Calculated properties

We ran r2SCAN with HSE06 band edges on Si on P's site in RuAsP (Pmn21) (in the growth that favours it most) and found that its defect formation enthalpy with the Fermi energy at midgap is 0.88 eV. We ran r2SCAN with HSE06 band edges on an antimony-on-cadmium antisite in CdSbS2Cl (Pnma) (at the chemical potential limit most favorable to the defect) (remark: further charges may be stable) and found that its defect formation enthalpy with the Fermi energy at midgap is 0.19 eV. When Ta on Cu's site in sulvanite-type Cu3TaS4 (P-43m) (in the growth that favours it most) is calculated with r2SCAN with HSE06 band edges, the defect formation enthalpy with the Fermi energy at midgap is 3.50 eV. We ran r2SCAN+rVV10 with HSE06 band edges on F on S's site in Mo2SeS3 (P3m1) (site 1a at 0 0 0.37, in the growth that favours it most) (remark: further charges may be stable) and found that its defect formation enthalpy with the Fermi energy at midgap is 1.23 eV. We ran r2SCAN with HSE06 band edges on a missing calcium atom in tilasite (CaMg(AsO4)F) (at the chemical potential limit most favorable to the defect) and found that its defect formation enthalpy with the Fermi energy at midgap is 1.31 eV. When a missing cadmium atom in CdZn4S5 (P3m1) (Wyckoff position 1a at (0, 0, 0.21), chemical potentials most favourable to the defect) is calculated with r2SCAN with HSE06 band edges (remark: further charges may be stable), the defect formation enthalpy with the Fermi energy at midgap is 0.64 eV. When a nitrogen substitutional on oxygen in Lu3Ga5O12 garnet (at the chemical potential limit most favorable to the defect) is calculated with r2SCAN with HSE06 band edges, the defect formation enthalpy with the Fermi energy at midgap is 2.60 eV. When a carbon substitutional on arsenic in Be2Si2As3P (C2) (4c site (0.25, 0.26, 0.77), most favorable growth conditions for this defect) is calculated with r2SCAN with HSE06 band edges, the defect formation enthalpy with the Fermi energy at midgap is 1.59 eV.